First-principles data

Li3LuAs2 [C2/m] was studied in DFT-HSE06, where its highest zone-centre vibration of the computed cell equals 472.7 cm⁻¹.

Y2SiGeO7 [P21/m] was studied in r2SCAN+D3(BJ)-ATM, where its highest zone-centre vibration of the computed cell equals 1006 cm⁻¹ and its energy of mixing from Y2Si2O7 and Y2Ge2O7 in the P21/m structure equals 0.251 meV/atom.

Within DFT-r2SCAN, TaVAu10 [Imm2] (remark: not the ground state; doubtful) is found to have a highest zone-centre vibration of the computed cell of 183.3 cm⁻¹ and an energy of mixing from TaAu5 and VAu5 in the P-62m structure of 4.862 meV/atom.

Ag6N2O6SeS [R3] was studied in DFT-HSE06, where its highest zone-centre vibration of the computed cell equals 1050 cm⁻¹ and its energy of mixing from Ag3NO3Se and Ag3NO3S in the R3c structure equals 2.487 meV/atom.